crystal  space group  functional  result
monoclinic LiMnO2  -  r2SCAN+U  volume of the unit cell 73.84 Å³; number of formula units Z 2
MgGaAl4  Cmcm  optB86b-vdW  volume of the unit cell (24 atoms) 420.7 Å³